DFT results

With r2SCAN0, we obtain for BeThF6 [Fm-3m] a conventional cell volume of 500.2 Å³ and a number of formula units Z of 4. With revPBE+D3(BJ), we obtain for zinc-blende ZnSe [F-43m] a unit cell volume of 178.3 Å³, a number of atoms in the cell of 8 and a volume per atom of 22.29 Å³. Calculations on rhombohedral Mg1 Mn1 Se2 [R-3m, rhombohedral] with r2SCAN yield a unit cell volume (hexagonal axes) of 244.8 Å³ and a number of formula units Z of 3. Calculations on orthorhombic As1 In3 N2 [Imm2, orthorhombic] with PET-OMAD-S (machine-learned potential) yield a unit cell volume of 227.1 Å³ and a number of formula units Z of 2. Calculations on monoclinic B1 Mn6 P1 [C2, monoclinic] with r2SCAN yield a unit cell volume (Z = 4) of 371.2 Å³. With HSE06, we obtain for trigonal S1 Te1 Zn2 [P3m1, trigonal] a cell volume of 194.8 Å³ and a number of formula units Z of 2. With r2SCAN+rVV10, we obtain for triclinic Cl5 O1 Rb1 W1 [P1, triclinic] a unit cell volume (Z = 1) of 201.5 Å³. Calculations on rhombohedral Cu3 Rh5 [R-3m, rhombohedral] with r2SCAN yield a volume of the conventional unit cell (hexagonal axes) of 312.7 Å³ and a number of formula units Z of 3. With r2SCAN, we obtain for NaMgH3 [Pnma] a volume of the conventional unit cell (Z = 4) of 227.4 Å³. With r2SCAN, we obtain for orthorhombic Be1 O4 Rh2 [Pnma, orthorhombic] a unit cell volume (28 atoms) of 271.0 Å³. With MACE-MPA-0+D3(BJ) (machine-learned potential), we obtain for Ba2LuO3Br [P4/nmm] a cell volume (Z = 2) of 292.7 Å³. With HSE06+D3, we obtain for hexagonal K1 Nb1 Se2 [P6_3/mmc, hexagonal] a unit cell volume (Z = 2) of 170.2 Å³ and a volume per atom of 21.28 Å³.